palladium indium phosphide (Pd$_{7}$InP$_{2}$) in I4/mmm, no. 139 by r²SCAN -> electric field gradient V$_{zz}$ at In -0.13 ×10²¹ V/m², EFG asymmetry (In) 0.00, unsigned quadrupole coupling constant (QCC) of In 2.44 MHz, highest pure quadrupole resonance frequency of indium 0.406 MHz, electric field gradient V$_{zz}$ at P -0.08 ×10²¹ V/m², EFG asymmetry (P) 0.00
CsPCl$_{4}$ in C2/m, no. 12 by r²SCAN+rVV10 -> effective hole mass along a direction tilted 19° from the c axis 3.1 m_0, hole eff. mass (19° from bc-plane normal) 6.9 m_0, b-axis hole mass m$_{h}$,b 12 m_0
KMnHP$_{3}$O$_{10}$ in P$\bar{1}$, no. 2 by r²SCAN+U -> electric field gradient V$_{zz}$ at K 2.36 ×10²¹ V/m², EFG asymmetry (K) 0.49, unsigned quadrupole coupling constant (QCC) of K 3.43 MHz, highest pure quadrupole resonance frequency of potassium 1.79 MHz
cadmium beryllium sulfide (CdBe$_{3}$S$_{4}$) in P2$_{1}$, no. 4 by r²SCAN+rVV10 -> crystallographic density D$_{x}$ 3.37 g/cm3, cohesive energy 4.25 eV per atom
SrCF in C2/m, no. 12 by r²SCAN -> √⟨u²⟩ per Cartesian component for Sr at 298 K 0.095 Å, √⟨u²⟩ per Cartesian component for C at 298 K 0.118 Å, √⟨u²⟩ per Cartesian component for F at 298 K 0.112 Å
RaHBr in P4/nmm, no. 129 by r²SCAN+rVV10 shifted to the HSE06 gap -> E$_{onset}$ (direct absorption, α = 1/μm) 4.95 eV, calculated excess of the optical onset over the energy gap 0.60 eV, E$_{onset}$ (direct absorption, α = 10/μm) 5.74 eV, α$_{direct}$ at λ = 589 nm 0.00 per μm, ideal solar conversion efficiency of a 0.5 micron thick PV cell without phonon-assisted absorption 0.0 %
copper manganese oxide (CuMnO$_{2}$) in R$\bar{3}$m, no. 166 by HSE06 -> net magnetic moment μ 1.0 Bohr magnetons per atom
Hf$_{5}$TaFe$_{4}$ intermetallic in P4/mmm, no. 123, (110) facet, film thickness 4.4 Å by PBEsol+DMFT -> long-time d-shell moment in the paramagnet (maximum over sites) 0.510 μB, instantaneous d-shell moment (maximum over sites) 1.796 μB, quasiparticle mass enhancement 1.332